Computed values

We ran hybrid DFT (HSE06) on the H interstitial in non-crystalline Sr–Ti–O (20 at.% Sr, 20 at.% Ti and 60 at.% O) (mean over sites) (remark: this method failed its lab check; a learned potential made the glass; only 3 of 6 sites gave a value) and found that its effective U for charge state 0 is 0.05 eV.